We ran r2SCAN on Y2Ni3AlSi4 (space group P-4m2, No. 115) and found that its bulk modulus is 138 GPa.
We ran SOGGA on Cd2SnSiAs4 (space group I-4, No. 82) and found that its bulk modulus is 63 GPa.
When NbGa (space group Cmcm) is calculated with HSE06, the bulk modulus is 170 GPa.
When scheelite-type CaZnF4 is calculated with r2SCAN, the bulk modulus is 78 GPa.
We ran r2SCAN on Mg12AgIn3 (space group P4/mmm, No. 123) and found that its bulk modulus is 46 GPa.
We ran PBEsol on Zr6ScGa2P3 (space group C2/m) and found that its bulk modulus is 102 GPa.
We ran r2SCAN+rVV10 on Yb5Te4S (space group R-3m, No. 166) and found that its bulk modulus is 49 GPa.
When Ga2O(PO4) (space group P-1, No. 2) is calculated with r2SCAN, the bulk modulus is 108 GPa.
When LaAu2 (space group P6/mmm, No. 191) (non-spin-polarized) is calculated with r2SCAN, the bulk modulus is 82 GPa.
We ran r2SCAN+U on Li4UF8 (space group Pnma, No. 62) and found that its bulk modulus is 60 GPa.
We ran r2SCAN on CsZn2Sb2 (space group I4/mmm, No. 139) and found that its bulk modulus is 28 GPa.
We ran PBEsol on ScPt6Al (space group P4/mmm, No. 123) and found that its bulk modulus is 240 GPa.
We ran r2SCAN+rVV10 on Hg2CdTe2Se (space group Imm2, No. 44) and found that its bulk modulus is 46 GPa.
We ran r2SCAN on Y4AsP2Se (space group P2/m, No. 10) and found that its bulk modulus is 87 GPa.
We ran PET-MAD-S 1.6 (machine-learned potential) on KRbNaInF6 (space group F-43m, No. 216) and found that its bulk modulus is 45 GPa.
When Y4P3Bi (space group Pm-3m, No. 221) is calculated with r2SCAN, the bulk modulus is 80 GPa.